Computed values

When Zr6BP2 (P-62m) is calculated with r²SCAN, the Fermi-level density of states is 0.22 per eV per atom.

When RhPd8Cu2 (C2/m) is calculated with r²SCAN+SOC, the μ₀M_spin is 0.21 T.

When amorphous Si90B10 oxide is calculated with r²SCAN+rVV10 (remark: a learned potential made the glass), the harmonic phonon specific heat at 500 K is 0.985 J/(g K) and the harmonic phonon specific heat at 600 K is 1.05 J/(g K).

When LaPdGeO (P4/nmm) is calculated with MACE-MPA-0 (machine-learned potential) (remark: doubtful: it relaxed to a cell whose proportions differ from the given one's by over 8%), the lowest optical-branch frequency at the BZ center (negative for an imaginary mode) is -63.48 cm⁻¹.

We ran r²SCAN on MoNiP2 (Pnma) and found that its ⟨q_Bader⟩(Mo) is 0.94 e, its ⟨q_Bader⟩(Ni) is 0.16 e and its ⟨q_Bader⟩(P) is -0.55 e.

When electrons as charge carriers in Lu2O3 (lutetium(III) oxide) (R-3c) is calculated with HSE06+SOC, the maximum PF/τ at 300 K is 2.6 ×10¹⁰ W/(m K² s), the maximum PF/τ at 600 K is 7.1 ×10¹⁰ W/(m K² s) and the maximum PF/τ at 900 K is 13 ×10¹⁰ W/(m K² s).

We ran r²SCAN on K3IrF6 (P2_1/c) and found that its dNN(Ir–F) is 2.02 Å and its dNN(K–F) is 2.53 Å.

We ran r²SCAN+rVV10 on RbK2Ag3Bi2 (R-3m) and found that its EFG Vzz (Rb) is -0.44 ×10²¹ V/m², its (Vxx − Vyy)/Vzz at the Rb site is 0.00, its magnitude of the Rb quadrupole coupling constant is 1.43 MHz, its Rb NQR frequency ν_NQR (highest line) is 0.713 MHz, its EFG Vzz (K) is 1.84 ×10²¹ V/m² and its (Vxx − Vyy)/Vzz at the K site is 0.00.

When a-Fe69W8Ta7P16 is calculated with r²SCAN (remark: a learned potential made the glass), the dens. is 9.391 g/cm^3, the CN_avg is 12.3, the mean nearest-neighbour bond distance is 2.613 Å and the ΔEf is -0.0347 eV per atom.

We ran r²SCAN on Sr9Cu2Zn4O14 (C2/m) and found that its convex hull distance ΔE_hull is 2 meV/atom, its crystal binding energy relative to isolated atoms is 4.77 eV per atom and its crystallographic density Dx is 5.21 g/cm^3.

When ZrSe2S (P2_1/m) is calculated with r²SCAN+SOC (remark: The undoped crystal's own electrons and holes change the coefficient by 10 μV/K or more up to 10¹⁸ per cm³ at 600 K and up to 10¹⁹ at 900 K, and the second set's often at heavier doping and lower temperature too. Those values, of which some even have their sign reversed, hang on the gap, and on giving electrons and holes the same relaxation time. r2SCAN usually makes a gap too narrow. HSE06 gives these bands a gap of 1.25 eV), the thermopower S (undoped, T = 600 K) is -533 μV K⁻¹ and the thermopower S (undoped, T = 900 K) is -394 μV K⁻¹.

We ran r²SCAN+rVV10 on Ni (111) on top of BeO (11−20) (wurtzite type) (remark: this method failed a lab check: a work of adhesion's change between two substrates) and found that its interfacial work of separation is 0.90 J m⁻², its work of adhesion (lesser of the work of separation and twice the metal surface energy) is 0.90 J m⁻² and its equilibrium contact angle is 129 degrees. In the lab, Ni on BeO shows a work of adhesion of 0.187 J/m² (liquid metal, hydrogen atmosphere, contact angle).

When MgLa2TiO6 (C2/m) (-1.2% uniaxial strain along [001]) is calculated with HSE06+BSE (remark: doubtful), the Eb (lowest direct exciton) is 0.749 eV, the photon energy of the first optically allowed exciton resonance is 4.500 eV and the refractive index at λ = 589 nm from the Bethe–Salpeter equation is 2.279.

We ran r²SCAN+SOC on LiBa2TcN4 (P2_1/m) and found that its VB spin splitting is 0.00 meV, its linear-in-k valence-band spin-splitting parameter is 0.00 eV Å, its spin-splitting energy ΔE (CB) is 0.00 meV and its spin-splitting parameter α of the conduction band is 0.00 eV Å.

When DyAgSi (P-62m) is calculated with r²SCAN, the Dy 5d projected DOS at the Fermi level (states/eV per Dy atom) is 0.23, the Ag 4d projected DOS at the Fermi level (states/eV per Ag atom) is 0.023 and the Si 3p projected DOS at the Fermi level (states/eV per Si atom) is 0.11.

We ran r²SCAN on RhInBi (F-43m) and found that its dNN(Rh–Bi) is 2.81 Å and its dNN(Rh–In) is 2.81 Å.

We ran r²SCAN+rVV10 on F-43m GaP (110) grown on Pnma GeSe (001) and found that its interfacial work of separation is 0.628 J m⁻², its minimum atom–atom distance between film and substrate is 2.42 Å and its interfacial dipole energy is 0.623 eV.

We ran r²SCAN on Nb3Be2 (P4/mbm) and found that its Nb 4d projected DOS at the Fermi level (states/eV per Nb atom) is 0.98.

We ran r²SCAN+U+rVV10 on Co(N2H5)2(SO4)2 (P-1) (remark: without LO-TO splitting) and found that its highest Γ-point phonon frequency is 3448 cm⁻¹.

When interstitial Zn in melt-quenched amorphous Si42.86N57.14 (at.%) (mean over sites) is calculated with HSE (remark: this method missed its lab check in oxides; a learned potential made the glass), the vertical defect level above Ev, charge state +1 to +2 is 0.76 eV, the vertical CTL (+1 → +2) depth from the CBM is 3.42 eV, the vertical defect level above Ev, charge state +1 to 0 is 3.21 eV, the vertical CTL (+1 → 0) depth from the CBM is 0.97 eV, the vertical defect level above Ev, charge state 0 to +1 is 0.67 eV and the vertical CTL (0 → +1) depth from the CBM is 3.54 eV.

When amorphous Zn56In44 oxide is calculated with r²SCAN+rVV10 (remark: a learned potential made the glass), the minimum thermal conductivity κ_min at 300 K from the Cahill model is 0.90 W/m-K, the Cahill–Pohl κ_min in the high-temperature limit is 1.0 W/m-K, the P-wave velocity VP is 4.98 km/s and the transverse sound velocity is 2.43 km/s.

When Dy3Fe2B10 (P2/m) (double counting: fixed, bands: r2scan, kelvin: 600, wavelength: 5000) is calculated with r²SCAN+DMFT at 600 K with a fixed double counting, paramagnetic, from the conductivity under 0.5 eV, the plasma energy from the DMFT conductivity integrated up to 0.5 eV is 3.36 eV.

We ran r²SCAN on WCrP2 (Pmc2_1) and found that its Fermi-level density of states is 0.49 per eV per atom.

We ran r²SCAN on Sr2As2O7 (strontium diarsenate) (C2/m) and found that its atomic volume is 16.2 Å3/atom.

We ran r²SCANh on NaZnSnSb (P2_12_12_1) and found that its theoretical Eg (direct) is 1.01 eV, its crystallographic density Dx is 5.17 g/cm^3 and its decomposition energy ΔEd (compound minus competing phases) is 72 meV/atom.

We ran r²SCAN+rVV10 on C10H18CuN6S2 (P-1) and found that its enthalpy of formation is -0.05 eV per atom.

We ran r²SCAN on Ti6Pd7Al16 (Fm-3m) and found that its interband ε2 at 3 eV is 14 and its interband ε2 at 5 eV is 9.1.

We ran r²SCANh on Cu16ZnGa6ZrB8S32 (P1) and found that its theoretical fundamental gap including spin–orbit effects is 1.33 eV, its crystallographic density Dx is 4.27 g/cm^3 and its decomposition energy ΔEd (compound minus competing phases) is 36 meV/atom.

We ran r²SCAN+rVV10 on Pb2Se11 (P1) and found that its crystallographic density Dx is 5.68 g/cm^3, its decomposition energy ΔEd (compound minus competing phases) is 38 meV/atom and its crystal binding energy relative to isolated atoms is 2.93 eV per atom.

When F on Te's site in BaMgTe2 (Pnma) (site 4c at 0.13 0.25 0.75, in the growth that favours it most) is calculated with r²SCAN+rVV10 with HSE06 band edges (remark: further charges may be stable), the defect formation energy with EF halfway between the VBM and CBM is 0.53 eV.

When Ca7Mg (Fm-3m) is calculated with r²SCAN, the Ca 3d projected DOS at the Fermi level (states/eV per Ca atom) is 0.91.

When FeRhIrGa (F-43m) is calculated with r²SCAN, the atomic volume is 13.6 Å3/atom.